With r2SCAN+U+rVV10, we obtain for Cu₂FeI₄ [I4̄2m] an energy above the convex hull of 30 meV atom⁻¹, a mass density of 5.32 g cm⁻³ and a formation energy with SOC of -0.249 eV per atom. Calculations on CrSi2 [Fddd] with DFT (r2SCAN) yield an electron DOS mass mde of 0.97 m₀, a Nc at 300 K of 2.4e+19 per cm³, a CB1–CB2 separation of 0.61 eV, a valence-band hole effective mass of 1.2 m₀, a hole DOS mass mdh of 1.6 m₀ and a valence band effective density of states Nv at 300 K of 5.3e+19 per cm³. When CrSi2 (C40, P6222) is measured, the hole mass is 5 m_e (density-of-states, approximate). Calculations on Pt₅Ni₄Cu [P4/mmm] with PET-OMat-S (machine-learned potential) yield a V/N of 13 Å3/atom. Calculations on ZrBi [P4/nmm] with r2SCAN+rVV10 yield a reflectance at 450 nm of 50 %, a reflectance at 550 nm of 53 %, a reflectance at 633 nm of 52 % and a reflectance at 650 nm of 52 %. Calculations on MoRu₃Al₂ [P4/mmm] with PET-OMAD-S (machine-learned potential) yield a B0 of 230 GPa. Calculations on Y₂PdCu₃Ga₄ [P4̄m2] with PET-OMat-S (machine-learned potential) yield a B0 of 93 GPa. With DFT (PBEsol), we obtain for Al₃GaPAs₂Sb [P1] a hole effective mass mh* harmonically averaged over directions of 0.206 m₀ and a mixing energy relative to Ga₄PAs₂Sb and Al₄PAs₂Sb in the I4̄ structure of 2.946 meV atom⁻¹. Calculations on FeV₃Sb₂(PO₄)₆ [P1] with r2SCAN+U yield a Fe 3d PDOS per atom integrated over occupied states of 5.6, a centroid of the occupied Fe 3d PDOS (E_VBM = 0) of -7.30 eV, a V 3d PDOS per atom integrated over occupied states of 3.0, a centroid of the occupied V 3d PDOS (E_VBM = 0) of -2.36 eV, a Sb 5s PDOS per atom integrated over occupied states of 1.8 and a centroid of the occupied Sb 5s PDOS (E_VBM = 0) of -7.66 eV. Calculations on a MnPt(110)/MgAu(110) junction with r2SCAN+rVV10 yield an ideal work of separation (W_sep) of 2.62 J/m2, a minimum atom–atom distance between film and substrate of 2.57 Å and a work function of the film minus that of the substrate of 0.41 eV. With r2SCAN+rVV10, we obtain for C₁₂H₈F₃N₃O [P1̄] an average atomic basin volume of carbon from Bader analysis of 8.8 Å3, an average atomic basin volume of hydrogen from Bader analysis of 5.7 Å3, an average atomic basin volume of oxygen from Bader analysis of 17.8 Å3, an average atomic basin volume of nitrogen from Bader analysis of 14.9 Å3 and an average atomic basin volume of fluorine from Bader analysis of 15.1 Å3. With PET-OMat-S (machine-learned potential), we obtain for CuNiIn₃ [P3m1] (remark: without LO-TO splitting) a top zone-centre optical mode of 200 cm^-1. Calculations on Ti₂Co₃Si [P6₃/mmc] with DFT (PBEsol) yield a total magnetic moment per atom of 0.0 μB per atom. Calculations on C15H17N3O3S [P-1] with r2SCAN+rVV10 yield an effective mass of electrons of 13.00 m₀. Calculations on Pt₂Ni₂GeSi [P4mm] with r2SCAN+rVV10 yield an average DOS within approximately ±0.4 eV of the Fermi level of 0.175 states/eV per atom. With r2SCAN with HSE06 band edges, we obtain for a missing zinc atom (v_Zn) in CdZnGe₂P₄ [I4̄] (remark: further charges may be stable) a zero-phonon line energy E_ZPL for capture of an electron by the defect with charge +1 of 1.39 eV, a dFC (electron capture, initial charge state +1) of 0.18 eV, a mean phonon energy ħω for electron capture at q = +1 of 28 meV, a lower bound on the Huang–Rhys factor S for electron capture in charge state +1 of 6.6, a classical ΔEb for nonradiative electron capture at charge +1 of 1.99 eV and a luminescence band maximum for radiative capture of an electron by the defect with charge +1 of 1.21 eV. With hybrid DFT (HSE06), we obtain for chlorine incorporated on the oxygen site (Cl_O) in glassy Al₀.₂₅Si₀.₁₂₅O₀.₆₂₅ (site-averaged) (remark: this method failed its lab check; a learned potential made the glass; HSE06 spreads holes too much in silica; the carrier often lies away from the defect) a (0/+1) level relative to the valence band maximum of 4.78 eV, a (0/+1) level's depth below the conduction band minimum of 0.96 eV, a (-1/0) level relative to the valence band maximum of 4.07 eV, a (-1/0) level's depth below the conduction band minimum of 1.67 eV, a (-1/+1) level relative to the valence band maximum of 4.42 eV and a (-1/+1) level's depth below the conduction band minimum of 1.31 eV.